DFT results

r2SCAN run on orthorhombic ZnAlON [Pmc2_1, no. 26] finished: formation enthalpy = -1.70 eV atom⁻¹
r2SCAN+rVV10 run on tetragonal ordered CdTe0.2S0.8 [I-4m2, no. 119] finished: number of 4d electrons per cadmium atom in filled states = 10, centroid of the occupied Cd 4d PDOS (E_VBM = 0) = -8.18 eV, number of 5s electrons per tellurium atom in filled states = 1.9, centroid of the occupied Te 5s PDOS (E_VBM = 0) = -10.65 eV, number of 5p electrons per tellurium atom in filled states = 5.1, centroid of the occupied Te 5p PDOS (E_VBM = 0) = -1.82 eV
r2SCAN run on Ca2TiO4 [Fddd], at 300 K finished: κL along a in a single 100 nm grain = 3.2 W/(m·K), b-axis κph within one 100 nm crystallite = 4.3 W/(m·K), c-axis lattice thermal conductivity of a single 100 nm grain = 4.6 W/(m·K)
r2SCAN run on orthorhombic Ti3Pt4In [Pmma, no. 51] finished: formation enthalpy = -0.85 eV atom⁻¹
DD-RSH-CAM run on monoclinic AgCdInSe3 [Cm, no. 8], In antisite on the Cd site finished: ε(1+/0) − Ev = 1.08 eV, Ec − ε(1+/0) = 0.01 eV
r2SCAN run on tetragonal FePd4PtP [P4/mmm, no. 123] finished: shear modulus = 73.3 GPa, elastic modulus = 196 GPa, Poisson coefficient = 0.33, theoretical density = 11.4 g/cm³, bulk modulus of elasticity = 195 GPa, AU = 0.50
r2SCAN+SOC run on MgHgO2 [R-3m], electrons finished: highest power factor normalised by the relaxation time at 300 K = 21 ×10¹⁰ W/(m K² s), highest power factor normalised by the relaxation time at 600 K = 50 ×10¹⁰ W/(m K² s), highest power factor normalised by the relaxation time at 900 K = 82 ×10¹⁰ W/(m K² s)
r2SCAN run on hP12-WB2 [P6_3/mmc, no. 194], for T = 600 K finished: median MFP of heat-carrying phonons = 76 nm, median group speed of heat-conducting phonon modes = 3.3 km s⁻¹, thermal-conductivity-weighted median phonon lifetime = 23 ps